SiTeS in P2₁/c was studied in Boltzmann equation in r²SCAN+rVV10, where its share of the lattice thermal conductivity that is tunnelling between modes at 300 K by the Boltzmann equation in r2SCAN equals 2.98 %, its ratio of the best direction's lattice thermal conductivity to the worst's at 300 K by the Boltzmann equation in r2SCAN equals 4.06, its lattice thermal conductivity in its worst direction at 300 K by the Boltzmann equation in r2SCAN equals 0.79 W/(m K), its mean width of the phonons, as a share of their frequency, at 300 K by the Boltzmann equation in r2SCAN equals 1.34 % and its mean lattice thermal conductivity at 300 K by the Boltzmann equation in r2SCAN equals 1.91 W/(m K). Within Boltzmann equation in r²SCAN, Cd3BeS4 in I-42m is found to have a share of the lattice thermal conductivity that is tunnelling between modes at 300 K by the Boltzmann equation in r2SCAN of 1.42 %, a ratio of the best direction's lattice thermal conductivity to the worst's at 300 K by the Boltzmann equation in r2SCAN of 1.12, a lattice thermal conductivity in its worst direction at 300 K by the Boltzmann equation in r2SCAN of 5.92 W/(m K), a mean width of the phonons, as a share of their frequency, at 300 K by the Boltzmann equation in r2SCAN of 1.29 %, a mean lattice thermal conductivity at 300 K by the Boltzmann equation in r2SCAN of 6.41 W/(m K) and a mean lattice thermal conductivity in r2SCAN at 300 K in grains of 20 nm of 1.51 W/(m K). Ga₄GeAs₂Te in I-42m was studied in Boltzmann equation in r²SCAN+rVV10, where its share of the lattice thermal conductivity that is tunnelling between modes at 300 K by the Boltzmann equation in r2SCAN equals 0.72 %, its ratio of the lattice thermal conductivity in r2SCAN with dispersion forces at 300 K in the best direction to that in the worst equals 1.14, its lattice thermal conductivity in r2SCAN with dispersion forces at 300 K in the worst direction equals 15.34 W/(m K), its mean width of the phonons, as a share of their frequency, in r2SCAN with dispersion forces at 300 K equals 0.7 % and its mean lattice thermal conductivity at 300 K by the Boltzmann equation in r2SCAN equals 16.73 W/(m K). Ba₂SrTeO₆ in R-3 was studied in Boltzmann equation in r²SCAN, where its share of the lattice thermal conductivity that is tunnelling between modes at 300 K by the Boltzmann equation in r2SCAN equals 34.45 %, its ratio of the best direction's lattice thermal conductivity to the worst's at 300 K by the Boltzmann equation in r2SCAN equals 1.04, its lattice thermal conductivity in its worst direction at 300 K by the Boltzmann equation in r2SCAN equals 0.86 W/(m K), its mean width of the phonons, as a share of their frequency, at 300 K by the Boltzmann equation in r2SCAN equals 7.06 % and its mean lattice thermal conductivity in r2SCAN at 300 K equals 0.866 W/(m K). wurtzite-stannite Cu₂HgSiS₄ was studied in Boltzmann equation in r²SCAN, where its share of the lattice thermal conductivity that is tunnelling between modes at 300 K by the Boltzmann equation in r2SCAN equals 10.00 %, its mean width of the phonons, as a share of their frequency, at 300 K by the Boltzmann equation in r2SCAN equals 4.10 % and its mean lattice thermal conductivity in r2SCAN at 300 K equals 1.41 W/(m K). copper aluminum telluride (CuAl₅Te₈) in P-42m was studied in Boltzmann equation in r²SCAN+rVV10, where its share of the lattice thermal conductivity that is tunnelling between modes at 300 K by the Boltzmann equation in r2SCAN equals 1.61 %, its ratio of the best direction's lattice thermal conductivity to the worst's at 300 K by the Boltzmann equation in r2SCAN equals 1.44, its lattice thermal conductivity in its worst direction at 300 K by the Boltzmann equation in r2SCAN equals 4.06 W/(m K), its mean width of the phonons, as a share of their frequency, at 300 K by the Boltzmann equation in r2SCAN equals 1.00 % and its mean lattice thermal conductivity at 300 K by the Boltzmann equation in r2SCAN equals 5.26 W/(m K). Within Boltzmann equation in r²SCAN, BeGeN₂ in Pmc2₁ is found to have a share of the lattice thermal conductivity that is tunnelling between modes at 300 K by the Boltzmann equation in r2SCAN of 0.00 %, a ratio of the best direction's lattice thermal conductivity to the worst's at 300 K by the Boltzmann equation in r2SCAN of 1.98, a lattice thermal conductivity in its worst direction at 300 K by the Boltzmann equation in r2SCAN of 64.32 W/(m K), a mean width of the phonons, as a share of their frequency, at 300 K by the Boltzmann equation in r2SCAN of 0.20 % and a mean lattice thermal conductivity in r2SCAN at 300 K of 86.9 W/(m K). Within Boltzmann equation in r²SCAN, BeScAlTiO₆ in Pna2₁ is found to have a share of the lattice thermal conductivity that is tunnelling between modes at 300 K by the Boltzmann equation in r2SCAN of 39.48 %, a ratio of the best direction's lattice thermal conductivity to the worst's at 300 K by the Boltzmann equation in r2SCAN of 1.79, a lattice thermal conductivity in its worst direction at 300 K by the Boltzmann equation in r2SCAN of 1.81 W/(m K), a mean width of the phonons, as a share of their frequency, at 300 K by the Boltzmann equation in r2SCAN of 2.64 % and a mean lattice thermal conductivity in r2SCAN at 300 K of 2.4 W/(m K). hexagonal LiZnSb in P6₃mc was studied in Boltzmann equation in r²SCAN, where its share of the lattice thermal conductivity that is tunnelling between modes at 300 K by the Boltzmann equation in r2SCAN equals 9.11 %, its ratio of the best direction's lattice thermal conductivity to the worst's at 300 K by the Boltzmann equation in r2SCAN equals 1.20, its lattice thermal conductivity in its worst direction at 300 K by the Boltzmann equation in r2SCAN equals 1.98 W/(m K), its mean width of the phonons, as a share of their frequency, at 300 K by the Boltzmann equation in r2SCAN equals 6.21 % and its mean lattice thermal conductivity in r2SCAN at 300 K equals 2.11 W/(m K). Within Boltzmann equation in r²SCAN, ordered CdSn₀.₅Si₀.₅P₂ in I-4 is found to have a share of the lattice thermal conductivity that is tunnelling between modes at 300 K by the Boltzmann equation in r2SCAN of 0.47 %, a ratio of the best direction's lattice thermal conductivity to the worst's at 300 K by the Boltzmann equation in r2SCAN of 1.15, a lattice thermal conductivity in its worst direction at 300 K by the Boltzmann equation in r2SCAN of 11.05 W/(m K), a mean width of the phonons, as a share of their frequency, in r2SCAN at 300 K of 1.0 % and a mean lattice thermal conductivity in r2SCAN at 300 K of 12.12 W/(m K). Within Boltzmann equation in r²SCAN, o-Zr₃N₄ is found to have a share of the lattice thermal conductivity that is tunnelling between modes at 300 K by the Boltzmann equation in r2SCAN of 13.00 %, a ratio of the best direction's lattice thermal conductivity to the worst's at 300 K by the Boltzmann equation in r2SCAN of 2.65, a lattice thermal conductivity in its worst direction at 300 K by the Boltzmann equation in r2SCAN of 3.04 W/(m K), a mean width of the phonons, as a share of their frequency, at 300 K by the Boltzmann equation in r2SCAN of 2.32 % and a mean lattice thermal conductivity at 300 K by the Boltzmann equation in r2SCAN of 4.92 W/(m K). pyrochlore Y₂Ge₂O₇ in Fd-3m was studied in Boltzmann equation in r²SCAN, where its share of the lattice thermal conductivity that is tunnelling between modes at 300 K by the Boltzmann equation in r2SCAN equals 7.49 %, its ratio of the best direction's lattice thermal conductivity to the worst's at 300 K by the Boltzmann equation in r2SCAN equals 1.00, its lattice thermal conductivity in its worst direction at 300 K by the Boltzmann equation in r2SCAN equals 7.80 W/(m K), its mean width of the phonons, as a share of their frequency, at 300 K by the Boltzmann equation in r2SCAN equals 2.30 % and its mean lattice thermal conductivity at 300 K by the Boltzmann equation in r2SCAN equals 7.80 W/(m K). Within Boltzmann equation in r²SCAN+rVV10, In₂Te₂Se in Cc is found to have a share of the lattice thermal conductivity that is tunnelling between modes at 300 K by the Boltzmann equation in r2SCAN of 3.94 %, a ratio of the best direction's lattice thermal conductivity to the worst's at 300 K by the Boltzmann equation in r2SCAN of 1.67, a lattice thermal conductivity in its worst direction at 300 K by the Boltzmann equation in r2SCAN of 1.33 W/(m K), a mean width of the phonons, as a share of their frequency, at 300 K by the Boltzmann equation in r2SCAN of 1.85 % and a mean lattice thermal conductivity at 300 K by the Boltzmann equation in r2SCAN of 1.78 W/(m K). Within Boltzmann equation in r²SCAN, AgZn2GaSe4 in I-42m is found to have a share of the lattice thermal conductivity that is tunnelling between modes at 300 K by the Boltzmann equation in r2SCAN of 3.87 %, a ratio of the best direction's lattice thermal conductivity to the worst's at 300 K by the Boltzmann equation in r2SCAN of 1.06, a lattice thermal conductivity in its worst direction at 300 K by the Boltzmann equation in r2SCAN of 3.01 W/(m K), a mean width of the phonons, as a share of their frequency, at 300 K by the Boltzmann equation in r2SCAN of 2.14 % and a mean lattice thermal conductivity at 300 K by the Boltzmann equation in r2SCAN of 3.14 W/(m K). scandium gallium oxide (ScGaO₃) in P6₃cm was studied in Boltzmann equation in r²SCAN, where its share of the lattice thermal conductivity that is tunnelling between modes at 300 K by the Boltzmann equation in r2SCAN equals 6.24 %, its ratio of the best direction's lattice thermal conductivity to the worst's at 300 K by the Boltzmann equation in r2SCAN equals 1.04, its lattice thermal conductivity in its worst direction at 300 K by the Boltzmann equation in r2SCAN equals 12.85 W/(m K), its mean width of the phonons, as a share of their frequency, at 300 K by the Boltzmann equation in r2SCAN equals 1.74 % and its mean lattice thermal conductivity at 300 K by the Boltzmann equation in r2SCAN equals 13.03 W/(m K). CdGaAsS in R3m was studied in Boltzmann equation in r²SCAN, where its share of the lattice thermal conductivity that is tunnelling between modes at 300 K by the Boltzmann equation in r2SCAN equals 0.00 %, its ratio of the best direction's lattice thermal conductivity to the worst's at 300 K by the Boltzmann equation in r2SCAN equals 1.21, its lattice thermal conductivity in its worst direction at 300 K by the Boltzmann equation in r2SCAN equals 12.09 W/(m K), its mean width of the phonons, as a share of their frequency, at 300 K by the Boltzmann equation in r2SCAN equals 0.90 % and its mean lattice thermal conductivity in r2SCAN at 300 K equals 13.77 W/(m K).